Simulation summary

formula; space group; functional; result
cubic Fe₇Co; Im3̄m, #229; r2SCAN meta-GGA; "average Bader volume of Fe 11.5 Å^3; average Bader volume of Co 12.0 Å^3"
tetragonal YZrAs; P4/nmm, #129; r2SCAN meta-GGA; "average Bader volume of Y 18.0 Å^3; average Bader volume of Zr 18.8 Å^3; average Bader volume of As 30.5 Å^3"